Simulation summary

Compound; Symmetry; Functional; Result
HgHCl; P4/nmm, No. 129; rev-vdW-DF2; "unit cell volume (Z = 2) 143.6 Å³; volume per atom 23.93 Å³"
Ti4NbAl; Cmmm; r2SCAN; conventional cell volume (Z = 2) 203.5 Å³
Cs2S2; Immm, No. 71; r2SCAN+rVV10; conventional cell volume (Z = 2) 331.7 Å³
LuNbO4; Cmmm; PBEsol; cell volume V (Z = 2) 151.7 Å³
CaRuPb2O6; R-3, No. 148; r2SCAN; unit cell volume (hexagonal axes, 30 atoms) 413.3 Å³
ordered Ag2SiSe0.5S0.5Te2; Cm, No. 8; PBEsol; cell volume V (24 atoms) 639.5 Å³
chalcopyrite CuGaTe2; -; vdW-DF3-opt2; cell volume V (Z = 4) 441.8 Å³
K4InBr4Cl; I4/m, No. 87; r2SCAN+rVV10; cell volume (Z = 2) 683.4 Å³
CsRbSr2F6; Fm-3m; r2SCAN; "unit cell volume 854.8 Å³; number of formula units Z 4; volume per atom 21.37 Å³"
BSiPN4; R3, No. 146; PET-MAD-S 1.6+D3(BJ) (machine-learned potential); "unit-cell volume (hexagonal axes, Z = 3) 244.7 Å³; volume per atom 11.65 Å³"
brannerite-type ZnV2O6; C2/m, No. 12; r2SCAN; "cell volume V 199.6 Å³; number of formula units Z 2"
La2Ni4InSi3; P-4m2; PBEsol; "conventional cell volume 166.9 Å³; number of atoms in the cell 10"